First-principles data

## AlB₂Mo₂ (Pmmn)
r2SCAN results
net magnetic moment: 0.00 μB per formula unit

## LiMn₂O₈P₂ (P2₁)
r2SCAN+U results
net magnetic moment: 0.00 μB per formula unit

## Al₂Co₂FeIrTi₂ (P4̄m2)
PBEsol results
magnetic moment: 0.93 μB per formula unit

## B₂KO₆Ta (Pmn2₁)
HSE06 results
total magnetic moment per formula unit: 0.00 μB

## 1T-CCl₂Gd₂ (P3̄m1)
rVV10 results
remark: other calculations of this phase find no net moment
net moment per formula unit: 14.0 μB

## Cu₃KS₂ (P3̄m1)
r2SCAN results
net moment: 0.00 μB/formula unit

## Be₄CMg₂O₄ (I4/mmm)
r2SCAN results
net magnetic moment: 0.00 μB per formula unit

## Bi₇K₃Ni₆Sc₆Se₃SrY₂ (R3m)
r2SCAN+rVV10 results
magnetic moment per formula unit: 0.00 μB

## Eu₆O₁₂Te (R3̄)
r2SCAN results
net magnetic moment: 36.00 μB per formula unit

## Cu₁₂Pd₃Si₄ (I4̄3d)
r2SCAN results
net moment: 0.00 μB/formula unit

## BaPd₂Sb (Pnma)
r2SCAN results
net magnetic moment: 0.00 μB/formula unit

## Al₅N₁₂Zr₁₆ (Pmma)
r2SCAN results
net magnetic moment per f.u.: 0.00 μB

## NaGaGeS4 (I-4)
r2SCAN+rVV10 results
net magnetic moment: 0.00 μB per formula unit

## KGdCu2As2 (P-3m1)
r2SCAN results
net magnetic moment: 7.03 μB per formula unit

## AsFeLi (Pnma)
r2SCAN results
net moment: 0.00 μB/formula unit

## Ga₂Mo₄Ti (R3̄m)
r2SCAN results
remark: the magnetic order is undecided
magnetic moment per formula unit: 0.47 μB

## Ba2ThMoO6 (I4/m)
r2SCAN+U results
magnetic moment: 0.00 μB per formula unit

## Nb5N7 (Immm)
PBEsol results
total spin moment: 0.00 μB per formula unit

## KNa₂O₄V (Ama2)
r2SCAN results
net moment per formula unit: 0.00 μB

## LaNaO₆ReTi (P2₁)
r2SCAN results
total magnetic moment: 0.00 μB/formula unit

## beta-Cd₃O₆Te
HSE06 results
net magnetic moment: 0.00 μB per formula unit

## CrPaTaO6 (C2/c)
r2SCAN+U results
net magnetic moment: 4.00 μB per formula unit

## Cl₄KOOs (C2/m)
MVS results
remark: doubtful: the k-mesh, or the interpolation on it, may be too coarse; other calculations of this phase find no net moment
net magnetic moment per f.u.: 1.00 μB

## CaO₅SnV (C2/c)
r2SCAN+U results
total magnetic moment: 0.00 μB per formula unit

## Fe2Pt2Al (I4/mmm)
r2SCAN results
magnetic moment: 0.00 μB/formula unit

## B₄Fe₂Mo (Immm)
LDA results
remark: other calculations of this phase find no net moment
net magnetic moment per f.u.: 1.39 μB

## PdCrO2 (R-3m)
r2SCAN results
magnetic moment: 0.00 μB per formula unit

## CaCuF₄ (I4/mcm)
PBE results
magnetic moment: 0.00 μB/formula unit

## As₃Ba₂Mn₂Ni₂Sb (C2)
PBEsol results
remark: another spin order may be lower
net magnetic moment per f.u.: 5.88 μB

## tetragonal CaF₃Rb
r2SCAN0 results
magnetic moment per formula unit: 0.00 μB

## FeW₃ (Fm3̄m)
SCAN results
remark: another spin order may be lower
magnetic moment: 2.02 μB per formula unit

## double perovskite La₂LiO₆Ru
optB88-vdW results
remark: not the ground state
net magnetic moment: 3.0 μB per formula unit